First-principles data

V3NiIr2Ga2Al (#38) by r²SCAN → largest sphere-integrated spin magnetic moment 0.87 μB
VCoPt (#63) by r²SCAN → largest sphere-integrated spin magnetic moment 1.75 μB
ScCoCuAl (#216) by r²SCAN → largest sphere-integrated spin magnetic moment 1.56 μB
TiVP2 (P-3m1) by r²SCAN → largest sphere-integrated spin magnetic moment 1.42 μB